Calculated properties

Compound  Symmetry  Theory  Result
NpZn3P3  P63/mmc  DFT-r2SCAN  Zn–P nearest-neighbor distance 2.31 Å; Np–P nearest-neighbor distance 2.87 Å
PZT 75/25  I4mm  DFT-HSE06  calculated band-gap energy 3.28 eV